Computed values

r2SCAN+U gives the (010) surface of AgFeV2O7 (P-1) (ending in O over AgFeO2, O and O) an O surface-atom displacement along the outward normal, referenced to the slab center of -0.14 angstrom.

DFT (r2SCAN) predicts that Na<sub>4</sub>CuIn<sub>3</sub>O<sub>8</sub> (#12) has a formation energy relative to the convex hull of 55 meV/atom, a cohesive energy of the solid of 4.03 eV/atom and a ρ<sub>calc</sub> of 5.39 g/cm³.